First-principles data

- SrMn2F6 [P-31m]: r2SCAN+U energy above hull (E_hull) 37 meV atom⁻¹, volumetric mass density 3.76 g/cm3
- KPdPS4 [P42/mnm]: r2SCAN+rVV10 mean vibrational wavenumber of the K sublattice 99 1/cm, mean vibrational wavenumber of the Pd sublattice 150 1/cm, mean vibrational wavenumber of the P sublattice 412 1/cm, mean vibrational wavenumber of the S sublattice 251 1/cm
- MgHf4N5 [Immm]: r2SCAN elastic Debye temperature θ_D 574.0 K
- ZnAlON [Pca21], free carriers (electrons): HSE06+SOC 900 K Seebeck coefficient when doped to 1e+18 carriers per cubic centimeter -489 uV/K, 900 K Seebeck coefficient when doped to 1e+19 carriers per cubic centimeter -294 uV/K, 900 K Seebeck coefficient when doped to 1e+20 carriers per cubic centimeter -123 uV/K
- MoAu2Cu [P4/mmm]: PBEsol (remark: without LO-TO splitting) top zone-centre optical mode 202 1/cm
- Ti6TlBi [Pm-3]: r2SCAN highest magnetic moment on any atom 0.79 μ_B, saturation magnetisation μ_0M_s 0.52 T, abs(P(E_F)) 12 %, energy of the lowest non-ferromagnetic order relative to the ferromagnetic state 10 meV per magnetic atom
- a-Ge15Sb34Se51 (at.%): r2SCAN+rVV10 (remark: a learned potential made the glass; this method failed its lab check; its conductivities tend to be low) Allen-Feldman thermal conductivity at 600 K 0.157 W/(m·K)
- (110)-oriented chalcopyrite GaAlN2 surface: r2SCAN+rVV10 γ_surf 2.50 J m⁻²